DFT results

| Crystal | Space group | Theory | Remark | Result |
|---|---|---|---|---|
| NiTh2N3 | No. 71 | r2SCAN | the magnetic order is undecided | total magnetic moment per formula unit 0.00 μB |
| NaSn4Se8 | No. 164 | r2SCAN+rVV10 | - | net magnetic moment per formula unit 0.00 μB |
| RbLuS2 | No. 164 | r2SCAN+rVV10 | - | net magnetic moment 0.00 μB per formula unit |
| CrNbS5 | P21/m | r2SCAN+rVV10 | the magnetic order is undecided | magnetic moment 2.67 μB per formula unit |
| L12 Ni3Ge | No. 221 | r2SCAN | - | net moment 0.00 μB/formula unit |
| Co4Sn6Te3S3 | No. 148 | r2SCAN | - | net magnetic moment 0.00 μB/formula unit |
| CuCdZn4O6 | No. 8 | LDA | another spin order may be lower | total magnetic moment 1.01 μB/formula unit |
| Zr6ZnSn | No. 187 | r2SCAN | - | magnetic moment 0.00 μB/formula unit |
| Mg16InGa7P8N32 | No. 8 | r2SCANh | - | magnetic moment 0.00 μB/formula unit |
| Ni2Fe2O5 | No. 12 | r2SCAN+U | - | total magnetic moment 0.00 μB per formula unit |
| CuBe2GaSe4 | No. 82 | r2SCAN | - | magnetic moment per formula unit 0.00 μB |
| CoPtAl2 | No. 123 | PBE | - | net moment per formula unit 0.77 μB |
| NbCoB2 | No. 62 | r2SCAN | - | net moment 0.00 μB/formula unit |
| MnV(BO3)2 | No. 148 | PBE | - | total magnetic moment 6.0 μB per formula unit |
| Sm3Tl5 | No. 63 | PBE | 4f moments left out | total spin moment 0.00 μB per formula unit |
| GeSiS4 | No. 23 | r2SCAN+rVV10 | - | total spin moment 0.00 μB/formula unit |